When Sr2CoHfO6 (P4/mmm) is calculated with r2SCAN+U (remark: has imaginary modes; without LO-TO splitting), the top zone-centre optical mode is 751 cm^-1. We ran r²SCAN on rhombohedral TlPb (R3̄m) and found that its ΔEf is 0.00 eV/atom.